DFT results

At the r2SCAN+U level, MoKP2O7 (space group P2_1/c) shows a maximum spin moment within an atomic sphere of 1.74 μB and an E(best non-AM order) − E(best AM order) of -0.7 meV per magnetic atom.

According to r2SCAN+rVV10, NpO2I (space group P2_1/m) has a maximum spin moment within an atomic sphere of 1.78 μB.

According to r2SCAN+U+rVV10, MnRa2Br6 (space group P2_1/c) has a maximum spin moment within an atomic sphere of 4.54 μB, a mean spin splitting ⟨ΔEs⟩ of the filled bands (topmost 1 eV) of 0.010 eV, a mean spin-splitting energy over the first 1 eV of the unoccupied bands of 0.009 eV and an E(best non-AM order) − E(best AM order) of 0.3 meV per magnetic atom.

According to r2SCAN+U, NiZnCaF6 (space group P4_2nm) has a maximum spin moment within an atomic sphere of 1.76 μB and an E(best non-AM order) − E(best AM order) of -0.5 meV per magnetic atom.

At the DFT (r2SCAN) level, RuLa4Ge3 (space group Pmm2) shows a maximum spin moment within an atomic sphere of 0.16 μB.

At the DFT (r2SCAN) level, Zr2Ti2Co2In5 (space group P2/m) shows a maximum spin moment within an atomic sphere of 1.03 μB.

At the DFT (r2SCAN) level, inverse perovskite InTi3N shows a maximum spin moment within an atomic sphere of 0.38 μB.

According to r2SCAN+rVV10, C16H18Cu3N2O18P4 (space group P-1) has a maximum spin moment within an atomic sphere of 0.70 μB.

According to r2SCAN+U+rVV10, Co2AgCsBr6 (space group C2/c) has a maximum spin moment within an atomic sphere of 2.58 μB and an E(best non-AM order) − E(best AM order) of -0.7 meV per magnetic atom.

According to DFT (r2SCAN), ortho-II YBCO6.5 has a maximum spin moment within an atomic sphere of 0.47 μB.

At the r2SCAN+rVV10 level, VGaSe3 (space group P2_1/m) shows a maximum spin moment within an atomic sphere of 1.85 μB.

At the DFT (r2SCAN) level, Zn4CoMn (space group C2/m) shows a maximum spin moment within an atomic sphere of 3.75 μB.

At the r2SCAN+U+rVV10 level, MnLiH4P4O14 (space group P-1) shows a maximum spin moment within an atomic sphere of 3.31 μB.

According to DFT (r2SCAN), Pd2VAl (space group P4/mmm) has a maximum spin moment within an atomic sphere of 1.95 μB.

At the DFT (r2SCAN) level, RhFe3Zr2 (space group P6_3/mmc) shows a maximum spin moment within an atomic sphere of 2.58 μB and an E(best non-AM order) − E(best AM order) of -274 meV per magnetic atom.

According to DFT (r2SCAN), Ti2Cr2C3 (space group C2/m) has a maximum spin moment within an atomic sphere of 1.11 μB.

At the DFT (r2SCAN) level, Co2LaAsN (space group Cmcm) shows a maximum spin moment within an atomic sphere of 1.43 μB, a mean spin splitting ⟨ΔEs⟩ of the filled bands (topmost 1 eV) of 0.046 eV and a mean spin-splitting energy over the first 1 eV of the unoccupied bands of 0.058 eV.

At the DFT (r2SCAN) level, GdAmV2O8 (space group I-4m2) shows a maximum spin moment within an atomic sphere of 6.88 μB.

At the DFT (r2SCAN) level, Fe4ZrHf2As4 (space group Pm) shows a maximum spin moment within an atomic sphere of 2.59 μB.

At the r2SCAN+U level, NbZrMn2O8 (space group Cmmm) shows a maximum spin moment within an atomic sphere of 3.06 μB.

According to r2SCAN+U, CoCuAg2O4 (space group P2/m) has a maximum spin moment within an atomic sphere of 0.94 μB.

According to r2SCAN+U, La2Cu2O5 (space group P-1) has a maximum spin moment within an atomic sphere of 0.63 μB.

According to DFT (r2SCAN), CuMnLa2N (space group P4/mmm) has a maximum spin moment within an atomic sphere of 2.81 μB.

At the DFT (r2SCAN) level, In3Ti4Zr2 (space group C2/m) shows a maximum spin moment within an atomic sphere of 0.83 μB.